Computed values

crystal; symmetry; method; result
monoclinic Li9BN4; C2/m, #12; DFT-r2SCAN; "density 1.60 g/cm³; energy above competing phases 34 meV/atom; cohesive energy 3.46 eV/atom"
tetragonal CaO4; P4_2/mnm, #136; DFT-r2SCAN; "density 2.30 g/cm³; energy above competing phases 141 meV/atom; cohesive energy 3.85 eV/atom"
tetragonal Sn2Cu2Sr; P4/nmm, #129; DFT-r2SCAN; "density 6.80 g/cm³; energy above competing phases 22 meV/atom; cohesive energy 3.57 eV/atom; states at Fermi level 0.39 per eV per atom"
RhAsSe3; R-3; rev-vdW-DF2; "density 6.07 g/cm³; energy above competing phases 198 meV/atom"